First-principles data

We ran AM05 on SnSr [Cmcm, orthorhombic] and found that its density of states within about 0.2 eV of the Fermi level is 0.497 states/eV per atom and its mean Fermi velocity is 4.106 10⁵ m/s.

When LuO9Ta3 [Pnma, orthorhombic] (T = 600 K) is calculated with r²SCAN, the frequency below which heat is carried (50%) is 65 cm-1 and the frequency below which heat is carried (90%) is 288 cm-1.

When a Eu_Zn center in Mg2S3Zn [Cc, monoclinic] (Δμ at the growth limit of lowest defect ΔHf) is calculated with r2SCAN with HSE06 band edges, the formation energy with Fermi level at valence band top (charge +1) is 0.16 eV, the formation energy with Fermi level at valence band top (charge 0) is 1.44 eV and the formation energy with Fermi level at valence band top (charge -1) is 5.99 eV.

We ran r2SCAN + SOC on holes in BaSiO3 [P212121] (remark: The holes are so heavy that they may hop rather than move in bands, which the calculation assumes) and found that its Seebeck coefficient at 600 K (doping 1e+18 per cm³) is 832 μV/K, its Seebeck coefficient at 600 K (doping 1e+19 per cm³) is 633 μV/K, its Seebeck coefficient at 600 K (doping 1e+20 per cm³) is 435 μV/K and its Seebeck coefficient at 600 K (doping 1e+21 per cm³) is 238 μV/K.

We ran HSE06 on FrTl2Cl3 [I4/mmm] and found that its calculated least direct gap is 3.98 eV, its calculated band gap with spin-orbit coupling is 3.72 eV and its calculated least direct gap with spin-orbit coupling is 3.72 eV.

We ran r2SCAN+D3(BJ) on an atomically thin sheet of GeP (parallel-stacked bilayer, P on top of Ge) and found that its binding energy of the two layers is 0.308 J/m².

We ran r²SCAN on Ba3Al2Sn4 [C2/m] and found that its plasma frequency is 0.72 eV, its rms Fermi velocity is 3.21 ×10⁵ m/s, its resistivity times mean free path is 330 ×10⁻¹⁶ Ω m², its lowest plasma frequency is 0.67 eV, its highest plasma frequency is 0.75 eV and its resistivity times mean free path along best axis is 313 ×10⁻¹⁶ Ω m².

We ran r2SCAN+U on Mo2Ni3O11Te [C2/m, monoclinic] (T = 600 K) and found that its cubic forces at classical thermal displacements percent of harmonic is 20, its four phonon percent of heat carrying phonons scattering is 10 and its tunnelling percent of conductivity is 22.

We ran r²SCAN on DyMoO6Pa [P42nm, tetragonal] and found that its sizes of spin moments without 4f moments (with spin-orbit coupling, Mo) is 1.03 μB and its net spin moment without 4f moments (with spin-orbit coupling) is 1.99 μB per formula unit.

We ran r²SCAN on F6KRb3 [C2/m, monoclinic] and found that its nearest neighbours (F–F) is 1.94 Å, its nearest neighbours (K–F) is 2.61 Å and its nearest neighbours (Rb–F) is 2.75 Å.

We ran PET-MAD-S 1.6 (machine-learned potential) on MoPtSi [Pnma, orthorhombic] and found that its volume is 14.3 Å³/atom.

We ran r2SCAN+rVV10 on Al2STe2 [Cc, monoclinic] and found that its energy of formation is -0.75 eV/atom.

When CrF6In2Mg [I4/mmm, tetragonal] is calculated with r2SCAN+U shifted to the HSE06 gap, the refractive index at long wavelengths is 1.84, the electronic permittivity is 3.38, the refractive index at 589 nm is 1.89, the birefringence at long wavelengths is 0.034, the birefringence at 589 nm is 0.040 and the onset of direct absorption at 1 per μm is 3.81 eV.

When BiCuHfS4 [Imma, orthorhombic] is calculated with r²SCAN, the electron mass (along b) is 0.32 m_e, the electron mass (along a) is 0.40 m_e and the electron mass (along c) is 0.69 m_e.

When cubic Ir(110)/cubic RuSi(110) is calculated with r2SCAN+rVV10, the shortest distance across is 2.42 Å and the interface dipole is -0.18 eV.

We ran r2SCAN shifted to the HSE06 gap on Al4AmO12Pr3 [C2, monoclinic] and found that its refractive index at long wavelengths is 1.96, its electronic permittivity is 3.83, its refractive index at 589 nm is 1.99, its birefringence at long wavelengths is 0.041, its birefringence at 589 nm is 0.073 and its Abbe number is 27.

When Pb4SrTe5 [Immm, orthorhombic] is calculated with a fit to the RPA's screening (on r2SCAN's bands), the inverse range of the screening is 1.13 Å⁻¹.

When Co9Cr2Fe [P4/mmm, tetragonal] is calculated with r²SCAN, the site moments (Cr) is -2.81 μB and the site moments (Fe) is 3.02 μB.

When MoSiZr [P-62m, hexagonal] is calculated with HSE06, the density of states within about 0.2 eV of the Fermi level is 0.835 states/eV per atom.

When a (001)-oriented surface of AgCsTe3Zr [P21/m, monoclinic] is calculated with r2SCAN+rVV10, the surface energy is 0.35 J/m2.

When C2SiTa [P3m1, trigonal] (ε_biax = -1.6% in the (0001) plane) is calculated with r²SCAN, the volume is 12.0 Å³/atom.

When Ag2LaSn2 [I4/mmm, tetragonal] is calculated with HSE06, the calculated band gap is 0.00 eV.

We ran r2SCAN+rVV10 on monoclinic Bi2Se3O10(11-1)/TiO2(100) (P42/mnm) and found that its shortest distance across is 2.02 Å.

When Hg3Tl2S2 [Cmmm] is calculated with r2SCAN+rVV10, the electrons per atom (filled shells, Hg 5d) is 9.9, the band centre from the valence band top (filled shells, Hg 5d) is -6.89 eV, the electrons per atom (filled shells, Tl 6s) is 1.8, the band centre from the valence band top (filled shells, Tl 6s) is -4.79 eV, the electrons per atom (filled shells, Tl 6p) is 1.3 and the electrons per atom (filled shells, S 3p) is 4.7.

When AsRuSb [Pmn21, orthorhombic] is calculated with r²SCAN (remark: signs depend on the cell's orientation), the piezoelectric strain coefficient (d15) is -0.6 pC/N, the piezoelectric strain coefficient (d24) is -0.2 pC/N, the piezoelectric strain coefficient (d31) is -1.1 pC/N, the piezoelectric strain coefficient (d32) is 1.1 pC/N and the piezoelectric strain coefficient (d33) is -0.6 pC/N.

When H vacancy in NaCa2Si3O8(OH) [P-1] is calculated with r2SCAN with HSE06 band edges, the unpaired electrons (charge +1) is 0.00, the unpaired electrons (charge 0) is 1 and the unpaired electrons (charge -1) is 0.00.

We ran r2SCAN + SOC on Cs2Rb2ZnBi2 [R-3m] and found that its valence spin splitting is 0.00 meV, its valence spin splitting coefficient α is 0.00 eV Å, its conduction spin splitting is 0.00 meV and its conduction spin splitting coefficient α is 0.00 eV Å.

When LaO4Sc2 [Cmcm, orthorhombic] is calculated with r²SCAN, the electrons per atom (filled shells, O 2p) is 4.9 and the band centre from the Fermi level (filled shells, O 2p) is -6.28 eV.

We ran PBEsol on Mg3BN3 [P4/mmm] (-1.2% uniaxial strain along [001]) (remark: without LO-TO splitting) and found that its top optical phonon is 1751 cm-1.

We ran AM05+SOC on Ni3Sn4 [C2/m, monoclinic] (pressure: 20 GPa) and found that its density of states within about 0.2 eV of the Fermi level is 0.342 states/eV per atom.

We ran r2SCAN+rVV10 on HgKLiTe2 [I-4m2, tetragonal] and found that its mean electron mass is 0.15 m_e.

We ran HSE06 on FeRe2Sn3 [Cmmm, orthorhombic] (remark: doubtful) and found that its lowest optical phonon at the zone centre (negative if imaginary) is 22.97 cm⁻¹.